First-principles data

With r²SCAN+DMFT at 600 K with no U on the anions, we obtain for Bi1 O3 V1 (space group P21/c) (double counting: following, bands: r2scan, kelvin: 600, wavelength: 633) (remark: as a metal, which may be false) a gap of the paramagnet in DMFT's optics of 0.0 eV, a reflectance at 633 nm by DMFT of 24 %, an absorption coefficient at 633 nm by DMFT of 10.5 per μm, a weight of the conductivity under 0.5 eV by DMFT, as a share of the bands' of 2 %, a solar absorptance of a metal's flat surface by DMFT of 75 % and a daylight transmittance of a metal's 10 nm film by DMFT of 70 %.